r2SCAN meta-GGA run on Ta2MnFe3 (P63/mmc) finished: interband ε2 (3 eV) = 17, interband ε2 (5 eV) = 11
r2SCAN meta-GGA run on intermetallic NdAuIn (P-62m, #189), (10-10) surface plane, terminated by a half layer of NdAuIn, with In beneath finished: surface energy = 1.21 J/m²
r2SCAN+rVV10 run on P (P-3m1, #164), at 600 K finished: lattice thermal conductivity within one 100 nm grain (a) = 28 W/(m K), lattice thermal conductivity within one 100 nm grain (b) = 28 W/(m K), lattice thermal conductivity within one 100 nm grain (c) = 1.5 W/(m K)
HSE06 hybrid DFT run on sodium strontium manganese chloride Na2SrMnCl6 (R3, #146) finished: sizes of the largest moments within atomic spheres (Mn) = 4.52 μB
SCAN+rVV10 run on Tl2Ga2S3Se (R3m) (remark: doubtful: it includes the strain energy of another functional's geometry) finished: formation energy = -0.42 eV per atom
optB88-vdW run on intermetallic AgInBi (R3m, #160) finished: density of states within about 0.2 eV of the Fermi level = 0.402 states/eV per atom
HSE06+D3 run on H (Pa-3), at 3 GPa (remark: doubtful: two programs disagree under rVV10) finished: calculated band gap = 9.96 eV [expt.: H2 (solid, P63/mmc) at ambient pressure: band gap = 15.0 eV (solid molecular hydrogen)]
HSE06 hybrid DFT run on MgCd2STe2 (P3m1, #156) finished: calculated band gap = 1.33 eV
r2SCAN meta-GGA run on yttrium scandium nitride Y2ScN3 (P-3m1, #164) finished: mean electron effective mass = 0.23 electron masses
rSCAN run on CaAl2Bi2 (R-3m) (remark: doubtful: it includes the strain energy of another functional's geometry) finished: formation energy = -0.32 eV per atom
r2SCAN+rVV10 run on uranium hafnium sulfide UHf2S6 (C2/m, #12) finished: net magnetic moment = 0.22 μB per atom
r2SCAN+rVV10 run on La4SnSbO (Cmcm, #63) finished: elastic constant (C44) = 26.1 GPa, elastic constant (C55) = 31.9 GPa, elastic constant (C66) = 26.0 GPa